Simulation summary

CaMg3C8 (Immm)
functional: AM05
remark: doubtful: it includes the strain energy of another functional's geometry
formation energy from the elements: 0.45 eV atom⁻¹

SrInAs (Pnma)
functional: r2SCAN+rVV10
total magnetic moment per atom: 0.00 μB/atom

YTi4Rh5 (P4/mmm)
functional: DFT-r2SCAN
Re(ε) at 633 nm: 3.6
ε2 at 633 nm: 17

MgTe0.375S0.625/In0.25Ga0.75As0.1875Sb0.8125, strained to InAs (110)
functional: HSE06+SOC
valence band offset of the first layer with respect to the second layer: -1.475 eV
computed energy gap of the first layer: 2.404 eV
computed energy gap of the second layer: 0.360 eV

chromium dioxide (I4/m)
functional: DFT-r2SCAN
G: 45 GPa
elastic modulus: 121 GPa

Mg3Rh2AuIn3 (P-62m)
functional: DFT-r2SCAN
magnesium electric field gradient (Vzz): 1.13 ×10²¹ V/m²
η of the EFG at Mg: 0.79
absolute value of eQV_zz/h at the magnesium nucleus: 5.43 MHz
frequency of the uppermost Mg NQR line: 1.49 MHz
rhodium electric field gradient (Vzz): 2.63 ×10²¹ V/m²
η of the EFG at Rh: 0.00

Na2Cr2O7 (P-1)
functional: DFT-HSE06
computed band gap: 4.08 eV

olivine magnesium manganese silicate
functional: r2SCAN+U
RMS atomic displacement (Mg, a axis, 298 K): 0.085 Å
b-axis RMS displacement of Mg at 298 K: 0.071 Å
r.m.s. amplitude of thermal vibration of Mg along the c-axis at T = 298 K: 0.071 Å
RMS atomic displacement (Mn, a axis, 298 K): 0.072 Å
b-axis RMS displacement of Mn at 298 K: 0.076 Å
r.m.s. amplitude of thermal vibration of Mn along the c-axis at T = 298 K: 0.081 Å